Calculated properties

- trigonal BeMn4S5 in P3m1: r²SCAN gain of a non-collinear order over the lowest collinear one 1.6 meV per magnetic atom, gain of a non-collinear order with the crystal held 1.8 meV per magnetic atom, gain of the lowest order found, collinear or not, over the try's own 1.6 meV per magnetic atom, lead of the lowest order, collinear or not, over parallel spins 204 meV per magnetic atom
- Co3GaSn2 in P6/mmm: r²SCAN gain of a non-collinear order over the lowest collinear one 0.0 meV per magnetic atom, gain of a non-collinear order with the crystal held 0.0 meV per magnetic atom, gain of a non-coplanar order over the lowest flat or collinear one 0.0 meV per magnetic atom, gain of the lowest order found, collinear or not, over the try's own 0.0 meV per magnetic atom, net moment per magnetic atom with spins free to turn 0.00 μB, magnetisation with spins free to turn 0.00 T